Computed values

| Crystal | Space group | Functional | C_abs/V of a small sphere in water (400–700 nm) [μm²/μm³] | C_abs/V of a small sphere in water (700–1350 nm) [μm²/μm³] |
|---|---|---|---|---|
| A15 V3Al | - | r2SCAN | 11 | 4.2 |
| Cu2Zn3 | Fdd2 | r2SCAN | 10 | 3.4 |
| Mg6RhBi2 | No. 189 | r2SCAN | 17 | 7.4 |
| skutterudite SrOs4Sb12 | - | r2SCAN | 5.7 | 2.6 |